First-principles data

Crystal & Symmetry & Case & Theory & Remark & Result \\
\hline
SnCd2ZnO4 & Imma & - & r2SCAN meta-GGA & - & volume 13.4 Å³ per atom \\
tetragonal CuBe$_4$ & I$\bar{4}$ & - & r2SCAN meta-GGA & - & enthalpy of formation -0.09 eV atom⁻¹ \\
monoclinic Ca$_3$Ga$_2$P$_4$ & C2/c & - & the Bethe-Salpeter equation for an X-ray absorption spectrum (on r2SCAN's bands) & at one of P's 2 sites & BSE absorption cross-section at the first P K-edge peak 0.25 Mb \\
orthorhombic Sr$_3$V$_2$H$_2$O$_5$ & Immm & (001) slab, terminated by O over Sr & r2SCAN meta-GGA & - & surface relaxation Δz of the outer O atoms (relative to the slab center, outward positive) -0.01 Å \\